wolframite-type NbInO4 was studied in DFT (r2SCAN), where its vibrational entropy (50 K) equals 6.0 J/(mol K), its vibrational entropy (100 K) equals 25.8 J/(mol K), its vibrational entropy (200 K) equals 72.0 J/(mol K), its vibrational entropy (298 K) equals 112.8 J/(mol K), its vibrational entropy (600 K) equals 202.2 J/(mol K) and its vibrational entropy (1000 K) equals 274.8 J/(mol K).

SnZnCa in P63mc was studied in DFT (r2SCAN), where its vibrational entropy (50 K) equals 13.5 J/(mol K), its vibrational entropy (100 K) equals 42.3 J/(mol K), its vibrational entropy (200 K) equals 85.5 J/(mol K), its vibrational entropy (298 K) equals 113.7 J/(mol K), its vibrational entropy (600 K) equals 165.0 J/(mol K) and its vibrational entropy (1000 K) equals 202.8 J/(mol K).